r²SCAN gives ordered Cd0.5Hg0.5Se (R3m) a cell volume V (hexagonal axes, 12 atoms) of 351.6 Å³.

r²SCAN gives SrZnOS (P212121) a cell volume V of 302.9 Å³, a number of atoms in the cell of 16 and a volume per atom of 18.93 Å³.

EAM (force field) gives TiTaFeCo (F-43m) a cell volume V (Z = 4) of 222.4 Å³ and a volume per atom of 13.90 Å³.

r²SCAN+rVV10 gives CaY2ThTe6 (C2/m) a cell volume V of 1429 Å³, a number of atoms in the cell of 40 and a volume per atom of 35.72 Å³.

PBE gives PdTa2S6 (C2/m) a cell volume V of 419.6 Å³ and a number of formula units Z of 2.

HSE06 predicts that Mg2W3O8 (P63mc) has a cell volume V (26 atoms) of 286.0 Å³.

PET-OMat-S (machine-learned potential) gives CaAgBi (P63mc) a cell volume V of 164.9 Å³ and a number of atoms in the cell of 6.

PBE+D3(BJ) gives Al4B4N4AsP3 (P-6m2) a cell volume V of 228.4 Å³, a number of atoms in the cell of 16 and a volume per atom of 14.28 Å³.